1. Ba8Pd4TeS3 (C2/m): r2SCAN volume of the unit cell 1120 Å³, number of formula units Z 2, volume per atom 35.01 Å³